Cu2Au3Zn2 (#12) by r2SCAN -> Zn NQCC (absolute value) 19.4 MHz, highest zero-field quadrupole resonance frequency of the Zn nuclei 5.80 MHz
SrCaMgBi2 (#36) by r²SCAN+rVV10 -> Ca NQCC (absolute value) 1.22 MHz, highest zero-field quadrupole resonance frequency of the Ca nuclei 0.261 MHz, electric field gradient Vzz at Mg 0.92 ×10²¹ V/m², asymmetry parameter of the electric field gradient at Mg 0.63, Mg NQCC (absolute value) 4.42 MHz, highest zero-field quadrupole resonance frequency of the Mg nuclei 1.24 MHz
NiPdPtAl (#119) by r2SCAN -> Pd NQCC (absolute value) 40.0 MHz
beryllium monoxide (BeO) (#223) by r2SCAN -> O NQCC (absolute value) 1.23 MHz, highest zero-field quadrupole resonance frequency of the O nuclei 0.368 MHz
Mg14CrVO16 (#47) by r²SCAN+U -> V NQCC (absolute value) 3.28 MHz, highest zero-field quadrupole resonance frequency of the V nuclei 0.665 MHz
Ba2MgCu3As4 (P-4m2) by r2SCAN -> Mg NQCC (absolute value) 0.548 MHz, highest zero-field quadrupole resonance frequency of the Mg nuclei 0.164 MHz
Ba3Co4Ge4 (#217) by r2SCAN -> Co NQCC (absolute value) 34.0 MHz, highest zero-field quadrupole resonance frequency of the Co nuclei 7.28 MHz, electric field gradient Vzz at Ge -6.66 ×10²¹ V/m², asymmetry parameter of the electric field gradient at Ge 0.00, Ge NQCC (absolute value) 31.6 MHz, highest zero-field quadrupole resonance frequency of the Ge nuclei 5.26 MHz
BaCu2InS4 (#121) by r2SCAN -> Cu NQCC (absolute value) 11.3 MHz, highest zero-field quadrupole resonance frequency of the Cu nuclei 5.64 MHz, electric field gradient Vzz at In -4.87 ×10²¹ V/m², asymmetry parameter of the electric field gradient at In 0.00, In NQCC (absolute value) 90.9 MHz, highest zero-field quadrupole resonance frequency of the In nuclei 15.2 MHz